Computed values

At the DFT-r2SCAN level, amorphous SiO₂/largely crystalline HfO₂ carrying 10.9×10¹⁴ cations/cm² of V oxide as a layer (remark: a learned potential made the glass; this method failed its lab check) shows a Δt (thickness added to the stack) of 5.461 Å.
According to DFT-r2SCAN, amorphous SiO2/HfO2 with an oxide layer of Tb (remark: a learned potential made the glass) has a Δt (thickness added to the stack) of 2.63 Å and a (E − E_crystalline oxide) per cation of -0.078 eV.